Computed values

crystal	symmetry	functional	result
PdSrO3	Pnma, #62	r2SCAN+rVV10	unit-cell volume 245.0 Å³; number of atoms in the cell 20
SiGe	P-6m2	AM05	unit-cell volume 85.10 Å³; number of formula units Z 2
LaCsO2	P63/mmc, #194	DFT-r2SCAN	unit-cell volume (8 atoms) 169.2 Å³
Sn2CoFeSi2	C2, #5	DFT-PBEsol	unit-cell volume (12 atoms) 178.2 Å³
Pb31TeSe32	P1, #1	HSEsol	unit-cell volume 1821 Å³; number of atoms in the cell 64
SnNbSb	Fmmm, #69	DFT-r2SCAN	unit-cell volume (Z = 8) 530.9 Å³
eta-AuSn4	Ccce	DFT-PBE	unit-cell volume (20 atoms) 535.4 Å³
V5Se8	C2/m, #12	DFT-r2SCAN	unit-cell volume 526.8 Å³; number of atoms in the cell 26